Computed values

According to r2SCAN, Na<sub>3</sub>BO<sub>3</sub> [P-1, No. 2] has a cell volume (14 atoms) of 163.7 Å³ and a volume per atom of 11.69 Å³.
According to PBE, D022 NbAl<sub>3</sub> has a cell volume (8 atoms) of 128.1 Å³ and a volume per atom of 16.01 Å³.
According to r2SCAN, SnGeSi<sub>5</sub>C<sub>5</sub> [Cm, No. 8] has a cell volume of 403.3 Å³ and a number of atoms in the cell of 24.
At the PBEsol level, Ti<sub>3</sub>WNi<sub>2</sub> [P4/mmm, No. 123] shows a cell volume (6 atoms) of 83.87 Å³.
According to r2SCAN, BaPbTc<sub>2</sub>O<sub>6</sub> [Fm-3m, No. 225] has a cell volume of 515.6 Å³, a number of formula units Z of 4 and a volume per atom of 12.89 Å³.
At the r2SCAN level, Zr<sub>2</sub>TaNb<sub>3</sub>N<sub>2</sub> [Imma, No. 74] shows a cell volume of 492.3 Å³ and a number of formula units Z of 4.
According to r2SCAN, PmPdAs [P6<sub>3</sub>/mmc, No. 194] has a cell volume of 126.4 Å³, a number of formula units Z of 2 and a volume per atom of 21.07 Å³.
At the PBEsol level, Cu<sub>2</sub>SnBi [P-6m2, No. 187] shows a cell volume of 78.61 Å³ and a number of atoms in the cell of 4.
At the r²SCAN+rVV10 level, Ba2VS4 [P21/m] shows a cell volume (Z = 2) of 377.9 Å³.
At the r2SCAN level, Zr<sub>3</sub>AsSe<sub>3</sub> [P6<sub>3</sub>/m, No. 176] shows a cell volume (Z = 2) of 362.5 Å³.
According to r²SCANh, NdTiNbO<sub>6</sub> [P3, No. 143] has a cell volume of 118.1 Å³, a number of formula units Z of 1 and a volume per atom of 13.12 Å³.
According to PBEsol, PbSnS<sub>2</sub> [Pmm2, No. 25] has a cell volume of 99.51 Å³ and a number of atoms in the cell of 4.
According to r2SCAN, La<sub>2</sub>Rh<sub>2</sub>Sn<sub>3</sub> [C2/m, No. 12] has a cell volume of 329.0 Å³ and a number of formula units Z of 2.
At the PBE level, CdSb<sub>4</sub> [P2<sub>1</sub>/c, No. 14] shows a cell volume of 339.5 Å³ and a number of formula units Z of 2.
According to r²SCAN+rVV10, KCaMg<sub>3</sub>Bi<sub>3</sub> [P-6, No. 174] has a cell volume of 289.7 Å³ and a number of atoms in the cell of 8.
At the r²SCAN+U level, Li<sub>3</sub>Ni<sub>4</sub>Al<sub>3</sub>O<sub>10</sub> [Pm, No. 6] shows a cell volume (40 atoms) of 347.2 Å³ and a volume per atom of 8.680 Å³.
At the MACE-MPA-0 (machine-learned potential) level, RbCrVCl<sub>6</sub> [P-31c, No. 163] shows a cell volume of 528.4 Å³, a number of formula units Z of 2 and a volume per atom of 29.35 Å³.
According to SCAN, Al3GaP4 [Pm] has a cell volume (8 atoms) of 163.1 Å³ and a volume per atom of 20.39 Å³.
According to LDA, AuGaF4 [Cmmm] has a cell volume of 164.2 Å³ and a number of formula units Z of 2.
According to MACE-MPA-0 (machine-learned potential), NaAgAlBS<sub>4</sub> [C2, No. 5] has a cell volume of 313.6 Å³ and a number of atoms in the cell of 16.
At the PBE level, RuCoCuAl<sub>3</sub> [Amm2, No. 38] shows a cell volume (12 atoms) of 155.1 Å³.
According to r2SCAN, Rb<sub>2</sub>HfCl<sub>4</sub>Br<sub>2</sub> [C2/m, No. 12] has a cell volume (Z = 2) of 557.5 Å³.
At the r²SCAN+rVV10 level, CuAu-ordered InGaSb2 [P-4m2] shows a cell volume of 126.2 Å³, a number of atoms in the cell of 4 and a volume per atom of 31.55 Å³.
According to r2SCAN, Hf2Ni3Be14 [R-3m] has a cell volume (hexagonal axes, Z = 3) of 555.8 Å³.